With r2SCAN+rVV10, we obtain for the single-layer ZrSe₃/As(0001) interface a unrelaxed work of separation of 0.290 J/m², a spacing of 3.357 Å, a work function of the contact of 4.486 eV and a change of vacuum level on adding the sheet of 0.470 eV.

Calculations on the single-layer BiOI/TaC(100) interface with r2SCAN+rVV10 yield a unrelaxed work of separation of 0.470 J/m², a spacing of 3.344 Å, a work function of the contact of 3.641 eV and a change of vacuum level on adding the sheet of 0.531 eV.

Calculations on monolayer Bi2Se3 on 1T-TaS2 with r2SCAN+rVV10 yield a unrelaxed work of separation of 0.272 J/m², a spacing of 3.207 Å and a work function of the contact of 5.209 eV.

With r2SCAN+rVV10, we obtain for the single-layer MoSSe (Se side down)/Cu(110) interface a unrelaxed work of separation of 0.989 J/m², a spacing of 2.307 Å, a work function of the contact of 4.464 eV and a change of vacuum level on adding the sheet of 0.599 eV.

Calculations on the single-layer MoTe₂/WSi₂(110) interface with r2SCAN+rVV10 yield a unrelaxed work of separation of 0.974 J/m², a spacing of 2.79 Å and a work function of the contact of 4.32 eV.

Calculations on monolayer PtTe2 on TaN(110) with r2SCAN+rVV10 (remark: the sheet didn't stay whole) yield a unrelaxed work of separation of 1.735 J/m², a spacing of 2.604 Å, a work function of the contact of 4.268 eV and a change of vacuum level on adding the sheet of 0.306 eV.

Calculations on the single-layer PtSe₂/Rh(100) interface with r2SCAN+rVV10 (remark: the sheet didn't stay whole) yield a unrelaxed work of separation of 2.00 J/m², a spacing of 2.16 Å, a work function of the contact of 5.21 eV and a change of vacuum level on adding the sheet of -0.140 eV.

With r2SCAN+rVV10, we obtain for monolayer ZrSe2 on Ir(100) (remark: the sheet didn't stay whole) a unrelaxed work of separation of 2.549 J/m², a spacing of 2.387 Å, a work function of the contact of 5.739 eV and a change of vacuum level on adding the sheet of -0.587 eV.